neodymium aluminum silicide (NdAlSi2) (space group P-3m1) | HISS (remark: another spin order may be lower) | net magnetic moment: 3.10 μB/formula unit
BaSrBi2NiTe2O12 (space group R3) | DFT (PBEsol) (remark: another spin order may be lower) | net magnetic moment: 2.00 μB/formula unit
Mn7AsP3 (space group P-6m2) | r2SCAN meta-GGA (remark: another spin order may be lower) | net magnetic moment: 19.50 μB/formula unit
intermetallic SrRhPb (space group C2/m) | r2SCAN meta-GGA | net magnetic moment: 0.00 μB/formula unit
orthorhombic CaZrO3 | r2SCAN meta-GGA | net magnetic moment: 0.00 μB/formula unit
intermetallic Mg3Au2Zn (space group Cmmm) | r2SCAN meta-GGA | net magnetic moment: 0.00 μB/formula unit
intermetallic Mn5Ni (space group P63/mmc) | DFT (PBEsol) (remark: another spin order may be lower) | net magnetic moment: 4.25 μB/formula unit
intermetallic YCo4Ga (space group F-43m) | DFT (PBEsol) | net magnetic moment: 4.02 μB/formula unit
MoOCl2 (space group C2/m) | revPBE+D3 | net magnetic moment: 0.00 μB/formula unit
intermetallic CaDyIr2Al (space group C2) | HSE12s (remark: another spin order may be lower) | net magnetic moment: 5.18 μB/formula unit
Bi2O2Te (space group C2/m) | r2SCAN meta-GGA | net magnetic moment: 0.00 μB/formula unit
intermetallic TaReOsAl (space group F-43m) | r2SCAN meta-GGA | net magnetic moment: 0.00 μB/formula unit
scandium tin telluride (Sc2SnTe4) (space group C2/m) | r2SCAN+rVV10 | net magnetic moment: 0.00 μB/formula unit
Sb2O2(SO4) (space group C2) | DFT (PBE) | net magnetic moment: 0.00 μB/formula unit
Sc4Zn3Si (space group R-3m) | r2SCAN meta-GGA | net magnetic moment: 0.00 μB/formula unit
intermetallic Cs5HgBi2 (space group C2/c) | r2SCAN+rVV10 | net magnetic moment: 0.00 μB/formula unit
LuHf2ON3 (space group Cmcm) | r2SCAN meta-GGA | net magnetic moment: 0.00 μB/formula unit
SnSi2O6 (space group C2) | r2SCAN meta-GGA | net magnetic moment: 0.00 μB/formula unit
chalcopyrite CuInSe2 (space group I-42d) | HSEsol | net magnetic moment: 0.00 μB/formula unit
sodium cadmium fluoride (Na2CdF4) (space group Fd-3m) | r2SCAN meta-GGA | net magnetic moment: 0.00 μB/formula unit
CdAlSiAs3 (space group C2221) | HSEsol | net magnetic moment: 0.00 μB/formula unit
lanthanum cobalt chromium oxide (La2CoCrO6) (space group R-3) | HSE06 hybrid DFT | net magnetic moment: 3.0 μB/formula unit
barium molybdenum fluoride (Ba2MoF8) (space group C2/m) | r2SCAN+U | net magnetic moment: 2.00 μB/formula unit
Ni2FeSbO6 (space group R3) | r2SCAN+U | net magnetic moment: 1.0 μB/formula unit